According to GGA-PBE, Ga2SbBi [R3m] has a unit cell volume (hexagonal axes) of 379.3 Å³ and a number of atoms in the cell of 12.

According to Stillinger-Weber (force field), Cd3HgS3Se [Pm] has a cell volume of 204.9 Å³ and a number of formula units Z of 1.